[r²SCAN] strontium carbonate (P63/m): modulus of elasticity in shear = 12 GPa, Young's modulus = 29 GPa; vs measured: SrCO3 (strontianite (aragonite type), Pnma): shear modulus = 32 GPa (single crystal, 298 K, from single-crystal stiffnesses, Brillouin spectroscopy)
[r²SCAN] Cu2BeSnTe4 (I-42m): incompressibility = 53 GPa
[r²SCAN] Ni5As (Cmmm): spectral extent of optical hyperbolicity = 0.00 eV, ⟨ε_2^inter⟩ (800–2500 nm) = 56
[r²SCAN] Zr2CoGa(010) slab (P21/m), 7.5 Å film: calculated band gap = 0.00 eV
[LDA] AlSiTe3 (C2/m): atomic volume = 28.1 Å³ per atom
[r²SCAN] La6RuIn2 (P-62m): volume magnetization μ_0M = 0.058 T, Fermi-level spin polarization = 13 %
[PBEsol] Co5Al4Si (P4/mmm): mass per unit volume = 6.454 g/cm^3, average distance from each atom to its closest neighbor = 2.413 Å, lattice constant a = 2.802 Å, unit cell dimension c = 14.12 Å, avg. 1NN shell distance (Co site) = 2.514 Å
[the study of doping limits (r2SCAN, against HSE06's band edges)] LiBeP (P4/nmm): n-type Fermi-level pinning position below the conduction band edge = 0.35 eV, p-type doping limit relative to the valence band maximum = -0.68 eV
[r2SCAN+rVV10] Ag3AuTe2 (Ibam): perceptual lightness L* = 72, CIELAB a* = 0.00, b* value = -2, CIELAB chroma = 2
[r²SCAN] Sb3O(PO4)3 (P21/m): average Bader charge of Sb = 2.48 e, average Bader charge of P = 3.88 e, average Bader charge of O = -1.47 e
[r²SCAN] Ca3Fe2N4 (Imm2), at 300 K: lattice thermal conductivity = 3.6 W/(m K), isotopically pure lattice thermal conductivity = 3.6 W/(m K), polycrystalline lattice thermal conductivity (100 nm grain size) = 2.6 W/(m K), thermal diffusivity of the lattice = 1.8 mm²/s, volumetric heat capacity at constant volume = 2.02 MJ/(m³ K), anharmonic phonon line width in % of frequency (heat-capacity-weighted average) = 2.4
[r²SCAN] Ca2InRh3O8 (R3m): energy separation between the two highest valence bands = 0.41 eV
[HSE06] CeYAl2O6 (Imm2): calculated E_g^dir = 3.50 eV
[r2SCAN+rVV10] vacancy-ordered double perovskite cesium hafnium iodide: incompressibility = 14 GPa
[r2SCAN+rVV10] Ba2I3Br (C2/m), at 300 K: intragranular κ_lat along the a axis (grain size 100 nm) = 0.46 W/(m K), intragrain lattice thermal conductivity along b for a grain size of 100 nm = 0.71 W/(m K), c-axis lattice thermal conductivity of a single 100 nm grain = 0.41 W/(m K)
[r²SCAN] Pa2NHSe2 (Ibam): Drude plasma frequency = 1.03 eV, root-mean-square Fermi velocity = 1.71 ×10⁵ m/s, resistivity–mean free path product (ρλ) = 85.3 ×10⁻¹⁶ Ω m², minimum plasma frequency = 0.22 eV, maximum plasma frequency = 1.31 eV, figure of merit ρλ along the optimal transport axis = 50.3 ×10⁻¹⁶ Ω m²